Simulation summary

HfFeAuSi₂ (I4̄m2) was studied in PBEsol+DMFT, where its long-time d-shell moment in the paramagnet (maximum over sites) equals 0.713 μ_B, its highest instantaneous on-site magnetic moment of the d electrons equals 1.778 μ_B and its quasiparticle mass enhancement 1/Z equals 1.697.
monoclinic Ag₂SiS₃(001) with a tetragonal TiAlN₂(001) [rock salt (100)] overlayer was studied in r2SCAN+rVV10 (remark: this method failed a lab check: work of separation), where its work per unit area to separate the interface into two free surfaces equals 0.94 J/m2.
tetragonal zirconia(101) deposited on trigonal InSiTe₃(0001) was studied in r2SCAN+rVV10 with HSE06 band edges, where its VBO (ZrO₂ − InSiTe₃) equals -2.33 eV and its CBO (ZrO₂ − InSiTe₃) equals 2.49 eV.
The Mössbauer hyperfine parameters of 99Ru in ordered Rb₁.₅Na₀.₅RuO₄ (P3̄m1) was studied in r²SCAN, where its ruthenium isomer shift referenced to metallic ruthenium equals 0.45 mm/s, its electric quadrupole interaction parameter eQV_zz for ruthenium equals 0.09 mm/s, its electric field gradient Vzz at Ru equals 1.22 ×10²¹ V/m² and its quadrupole asymmetry parameter for ruthenium equals 0.01.
Within r²SCAN, Te-site Se (Se_Te) (next to 1 Be) in BeCd₄Te₅ (Cm) (1 in every 15 substituted) is found to have a unit-cell edge length a of 7.774 Å, a lattice constant b of 22.47 Å, a c-axis length of 4.460 Å, an average nearest-neighbor distance at the doped site of 2.236 Å and a relative variation of the volume per atom of -1.398 %.
Within HSE06, Al₃BN₂P₂ (P4̄m2) (+2.4% equibiaxial strain in (001)) is found to have a computed bandgap of 1.4 eV.
ordered InAl₀.₅Ga₀.₅Se₃ (P1) was studied in LDA (remark: doubtful: it includes the strain energy of another functional's geometry), where its ΔHf equals -0.6 eV/atom.
orthorhombic scandium(III) sulfide (001) deposited on cubic carbon(110) was studied in r2SCAN+rVV10 with HSE06 band edges, where its CBO (Sc₂S₃ − C) equals -3.03 eV.